DFT results

r²SCAN run on Ga4CdSrO8 (space group Imm2) finished: energy spacing of the two uppermost valence bands = 0.01 eV
r²SCAN run on ZrGeF6 (space group Fm-3m) (remark: has imaginary modes) finished: high-frequency dielectric constant ε∞ = 2.38, ionic permittivity = 34.6, real part of the refractive index = 1.54, optical anisotropy Δn = 0.000, reflectance in the transparent region below the gap = 0.046, optical polarizability = 11.6 Å³ per formula unit
r²SCAN+rVV10 run on SnTi2O5 (space group I4mm) finished: formation energy per atom = -2.7 eV/atom
r²SCAN run on TaNaN2 (space group I-42d) finished: calculated density = 6.17 g/cc, energy relative to competing phases = 33 meV/atom, atomization energy per atom = 5.74 eV/atom
r²SCAN+rVV10 run on Bi2Eu3S4F4 (space group I4/mmm) finished: theoretical band gap with SOC = 0.00 eV
r²SCAN+rVV10 run on RuY4Cl4 (space group C2/c) finished: energy above the hull (EAH) = 0.0 meV/atom, atomization energy per atom = 5.04 eV/atom, calculated density = 4.27 g/cc
HSE06+SOC run on natroxalate (sodium ethanedioate), negative charge carriers (e⁻) finished: S (900 K, doping 1e+18 cm⁻³) = -758 μV/K, S (900 K, doping 1e+19 cm⁻³) = -559 μV/K, S (900 K, doping 1e+20 cm⁻³) = -362 μV/K, S (900 K, doping 1e+21 cm⁻³) = -171 μV/K
r²SCAN run on IrMg8Ge2 (space group C2/m) finished: avg. Bader vol. (Mg) = 7.4 Å^3, avg. Bader vol. (Ir) = 60.7 Å^3, avg. Bader vol. (Ge) = 46.4 Å^3
PET-OMat-S (machine-learned potential) run on Ta7Ge (space group I4/mmm) finished: bulk elastic modulus = 176 GPa
r²SCAN+rVV10 run on Pa2CsBr8 (space group P-1) finished: Cs 5p electron count per atom (filled states) = 6.0, normalized first moment of the occupied Cs 5p projected density of states about the VBM = -9.15 eV, Pa 6d electron count per atom (filled states) = 2.2, Pa 5f electron count per atom (filled states) = 1.9, normalized first moment of the occupied Pa 5f projected density of states about the VBM = -1.09 eV, Br 4p electron count per atom (filled states) = 5.3
r²SCAN run on PbZn(SeO4)2 (space group R-3) finished: energy above the hull (EAH) = 40 meV/atom, atomization energy per atom = 3.67 eV/atom, calculated density = 5.97 g/cc, ΔHf (incl. SOC) = -0.966 eV/atom
r²SCAN+rVV10 run on amorphous Al29Hf28Y22Zr21 oxide (remark: a learned potential made the glass; this method failed its lab check; its conductivities tend to be low) finished: Allen-Feldman thermal conductivity at 100 K = 0.423 W m-1 K-1, Allen-Feldman thermal conductivity at 150 K = 0.603 W m-1 K-1, Allen-Feldman thermal conductivity at 200 K = 0.738 W m-1 K-1, Allen-Feldman thermal conductivity at 250 K = 0.836 W m-1 K-1, Allen-Feldman thermal conductivity at 400 K = 0.996 W m-1 K-1, Allen-Feldman thermal conductivity at 500 K = 1.05 W m-1 K-1
r²SCAN run on AuIr2Si4 (space group R-3m) finished: intraband plasma frequency = 6.14 eV, r.m.s. Fermi speed = 8.20 ×10⁵ m/s, ρ0λ product = 11.2 ×10⁻¹⁶ Ω m², plasma frequency along the direction where it is lowest = 3.87 eV, largest principal plasma frequency = 7.00 eV, ρ0λ along the best axis = 8.80 ×10⁻¹⁶ Ω m²
r²SCAN run on HfRu3B (space group Pm-3m) finished: theoretical VBM–CBM gap = 0.0 eV
phonons alone in r²SCAN, at 300 K run on ZrHf2O (space group Cc) finished: electronic mean free path ℓ at T = 300 K = 7.2 nm
PET-OMat-S (machine-learned potential) run on IrNiRu2Sr2As4 (space group C222), ε_biax = -2.4% in the (010) plane finished: average volume per atom = 20 Å3/atom